[r²SCAN+rVV10] BaCaMnTe3 (Cmcm): mean Bader charge (Ba) = 1.43 e, mean Bader charge (Ca) = 1.46 e, mean Bader charge (Mn) = 0.87 e, mean Bader charge (Te) = -1.26 e
[HSE06] Al₃B₂Sb₅ (I4̄m2): calculated smallest direct gap = 0.799 eV
[r²SCAN, for the best-conducting or the mean polarisation] InPtNa₄ (P6₃/mmc): energy of the lowest plasmon for the best-conducting or the mean polarisation = 6.66 eV
[r²SCAN] PtNi₇Co₄ (P1̄): net moment = 1.08 μB/atom
[r²SCAN] AgPd₆Pt (Fm3̄m): phonon-limited resistivity at 300 K = 11.4 μΩ cm
[GGA-PBEsol] Ta₆₈CsS₈ (P4/mmm): energy of formation = -0.21 eV/atom
[r²SCAN] MgPd3O6 (Cmmm), at 600 K: frequency below which heat is carried in 100 nm grains (50%) = 113 cm-1, frequency below which heat is carried in 100 nm grains (90%) = 394 cm-1
[r²SCAN] Sn₂RhLa₂ (C2/m): energy of formation = -0.88 eV/atom
[HSE06] calcium borohydride diammoniate (001) (Pbcn), H-terminated, with H and N beneath, from the bulk band edges: surface ionization energy = 6.95 eV
[r²SCAN] ZnZrSc₂C (P4/mmm): energy of formation = -0.53 eV/atom
[r²SCAN] Cu₂Sc (I4/mmm): phonon-limited resistivity at 300 K along the best direction in r2SCAN, with any correction for spin-orbit coupling = 11.95 μΩ cm
[BEEF-vdW] D019 Ti3Sn (P63/mmc): calculated band gap = 0.00 eV
[r²SCAN] Ti₃B₄ (Immm), Cu at infinite dilution (remark: it replaces B): heat of solution at saturation = 2.07 eV, change of volume = 9.0 Å³ per solute atom
[r²SCAN] Ag₂Mg₁₅Ba₂ (R3̄m): volume = 25.6 Å³/atom
[r²SCAN] melt-quenched amorphous SiCaBON (23.1 at.% Si, 17 at.% Ca, 3.5 at.% B, 32.1 at.% O and 24.2 at.% N) (remark: a learned potential made the glass): static dielectric constant = 10.062
[optB88-vdW] Au₂Sr₂Ge₃ (P2₁/m), neutral native gold interstitial, simulation box of 28 atoms: density of states within about 0.4 eV of the Fermi level = 0.346 states/eV per atom